First-principles data

When InPdSr in C2/m is calculated with HSE06, the unit cell volume (12 atoms) is 312.6 Å³. We ran PBEsol on W3Rh5 in Amm2 and found that its conventional cell volume (Z = 2) is 226.6 Å³. We ran r2SCAN on Cr3Si4 in I4/mmm and found that its unit cell volume (Z = 2) is 162.3 Å³. We ran r2SCAN on MnP-type nickel monosilicide in Pnma and found that its unit cell volume (8 atoms) is 95.19 Å³ and its volume per atom is 11.90 Å³. When As5CuGeSi2Zn in Cm is calculated with HSE06, the unit cell volume is 430.4 Å³ and the number of atoms in the cell is 20. When Cd2Mg2SeTe3 in Amm2 is calculated with PBE, the volume of the unit cell (16 atoms) is 536.6 Å³. We ran PET-OMat-S (machine-learned potential) on ordered Cd0.75Hg0.25Se in P-43m and found that its unit cell volume is 241.1 Å³ and its number of atoms in the cell is 8. We ran PBEsol on Ni3TeO6 in R3 and found that its conventional cell volume (hexagonal axes, Z = 3) is 305.8 Å³ and its volume per atom is 10.19 Å³. When BBr4Na in I41/a is calculated with r2SCAN+rVV10, the unit-cell volume (24 atoms) is 670.6 Å³. When ScCoC2 in Amm2 is calculated with r2SCAN, the cell volume V (Z = 2) is 83.88 Å³. When roquesite (copper indium sulfide) is calculated with LDA, the volume of the unit cell is 321.9 Å³, the number of atoms in the cell is 16 and the volume per atom is 20.12 Å³. When YCoNi3Sn6 in Cm is calculated with MACE-MPA-0 (machine-learned potential), the unit cell volume (Z = 2) is 430.7 Å³ and the volume per atom is 19.58 Å³. When Ga2La4P in C2/m is calculated with r2SCAN, the conventional cell volume (14 atoms) is 422.5 Å³. When NiTa2 in Fm-3m is calculated with SevenNet-l3i5 (machine-learned potential), the volume of the unit cell is 205.3 Å³ and the number of formula units Z is 4. When Al3BN2Sb2 in Pm is calculated with LDA, the unit cell volume is 127.6 Å³ and the number of atoms in the cell is 8. We ran r2SCAN on N6Re10TiV in P3m1 and found that its volume of the conventional unit cell is 202.3 Å³ and its number of formula units Z is 1. We ran PBEsol on BaSe3 (barium triselenide) in Cmcm and found that its volume of the conventional unit cell (Z = 4) is 513.6 Å³ and its volume per atom is 32.10 Å³. We ran r2SCAN on Al3Nb2TaTi3W3 in Cmm2 and found that its cell volume is 394.8 Å³ and its number of formula units Z is 2. When In3O6Sn in R-3 is calculated with r2SCAN, the unit cell volume (hexagonal axes) is 810.0 Å³ and the number of formula units Z is 6. We ran rigid-ion Morse (force field) on TiSi3O8 in Cmmm and found that its conventional cell volume (Z = 2) is 212.6 Å³. We ran r2SCAN on Na3UF8 in I4/mmm and found that its unit cell volume (Z = 2) is 315.1 Å³. We ran MACE-MPA-0 (machine-learned potential) on Br5Cr2 in C2/c and found that its unit cell volume is 782.1 Å³ and its number of formula units Z is 4. When LiPbRhTi in F-43m is calculated with optB88-vdW, the volume of the conventional unit cell is 268.0 Å³ and the number of formula units Z is 4. When PtAsS in P213 is calculated with HSE06, the volume of the conventional unit cell (Z = 4) is 211.8 Å³. When MgZrO3 (magnesium zirconate) in Imma is calculated with PET-MAD-S 1.6+D3(BJ) (machine-learned potential), the unit cell volume is 234.5 Å³ and the number of atoms in the cell is 20. We ran PBE on BiSb (bismuth antimonide) in R3m and found that its unit cell volume (hexagonal axes) is 208.4 Å³ and its number of formula units Z is 3. When NbOI2 (niobium oxide diiodide) in C2/m is calculated with SCAN+rVV10, the cell volume V (16 atoms) is 432.9 Å³ and the volume per atom is 27.05 Å³. We ran r2SCAN+D4 on NOCl in Pnma and found that its unit cell volume is 230.4 Å³, its number of atoms in the cell is 12 and its volume per atom is 19.20 Å³. When Pt2Sn2Sr in C2/m is calculated with r2SCAN, the unit cell volume is 240.2 Å³ and the number of atoms in the cell is 10. When N2Na2Ti in P-3m1 is calculated with PBEsol, the volume of the unit cell is 73.31 Å³ and the number of atoms in the cell is 5. We ran r2SCAN on ordered Ba0.5Ca0.5Te in R-3m and found that its volume of the unit cell (hexagonal axes) is 456.4 Å³ and its number of atoms in the cell is 12. We ran LAK on sylvanite AgAuTe4 and found that its unit cell volume (Z = 2) is 395.2 Å³.